Simulation summary

crystal & space group & theory & remark & result \\
\hline
Nb2PtTe6 & #12 & vdW-DF-cx & - & magnetic moment per formula unit 0.00 μB \\
Ru2Zn2B & #63 & r²SCAN & the magnetic order is undecided & magnetic moment per formula unit 0.00 μB \\
EuNi5 & P6/mmm & GGA-PBEsol & - & total magnetic moment 4.67 μB per formula unit \\
Mo2O5 & C2/m & r2SCAN+U & - & magnetic moment 0.00 μB/formula unit \\
ScNi2Ge & #194 & r²SCAN & - & magnetic moment 0.00 μB per formula unit \\
bismuth orthoborate & #14 & r²SCAN & - & magnetic moment 0.00 μB per formula unit \\
Mo2P3 & #36 & r²SCAN & - & net magnetic moment 0.00 μB/formula unit \\
Ti2WSi6 & C222 & r²SCAN & - & total spin moment 0.00 μB/formula unit \\